crystal; space group; method; remark; result
matlockite-type bismuth oxide iodide; -; PET-MAD-S 1.6+D3(BJ) (machine-learned potential); -; "unit-cell volume (6 atoms) 144.4 Å³; volume per atom 24.07 Å³"
RaLiPo2; P4/nmm; r2SCAN+rVV10; -; "unit-cell volume 284.0 Å³; number of formula units Z 2"
Al2La2Y; Cmmm; PET-MAD-S 1.6 (machine-learned potential); doubtful: it relaxed to a cell whose proportions differ from the given one's by over 8%; unit cell volume (10 atoms) 294.7 Å³
BiSc4Se3; I4/mmm; AM05; -; "cell volume V (Z = 2) 345.0 Å³; volume per atom 21.56 Å³"
LiZn; I41/amd; MACE-MPA-0 (machine-learned potential); -; "unit cell volume 117.3 Å³; number of atoms in the cell 8"
KBaAs; F-43m; HSE06; -; "cell volume V 475.1 Å³; number of atoms in the cell 12; volume per atom 39.59 Å³"
CdVAsO6; Cm; r2SCAN+rVV10; -; "cell volume V (18 atoms) 213.1 Å³; volume per atom 11.84 Å³"
RhNi3Sc4; Pmmm; r²SCAN; -; "unit cell volume 127.0 Å³; number of formula units Z 1"